Computed values

1. PtNiFe2 (space group I-4m2): r2SCAN magnetic moment per atom 1.83 μB per atom
2. CeCdAsO (space group P4/nmm): r2SCAN magnetic moment per atom 0.00 μB per atom
3. IrGe (space group P63/mmc): r2SCAN magnetic moment per atom 0.00 μB per atom
4. U4YbN5 (space group R-3m): r2SCAN magnetic moment per atom 0.04 μB per atom
5. AlCo6Ta (space group P4/mmm): PBEsol magnetic moment per atom 0.61 μB per atom
6. C14H32B2CoO18 (space group P-1): r²SCAN+rVV10 magnetic moment per atom 0.04 μB per atom
7. ordered CaMg2As0.5P1.5 (space group P-3m1): r²SCAN+rVV10 magnetic moment per atom 0.00 μB per atom
8. TiMnSr2O6 (space group Fm-3m): r²SCAN+U magnetic moment per atom 0.00 μB per atom
9. Ir5Ru2Fe2 (space group C2/m): r2SCAN magnetic moment per atom 0.00 μB per atom
10. (11-20) ZnMn2C surface (space group R3m), t_film = 5.6 Å: r2SCAN magnetic moment per atom 1.46 μB per atom
11. Ga2Hg5S8 (space group I-4m2): r²SCAN+rVV10 magnetic moment per atom 0.00 μB per atom
12. ZnNi2Co (space group P4/mmm): r2SCAN magnetic moment per atom 0.71 μB per atom